According to r2SCAN+rVV10, RbKAgSb (space group P21/m) has a calculated VBM–CBM gap of 1.38 eV.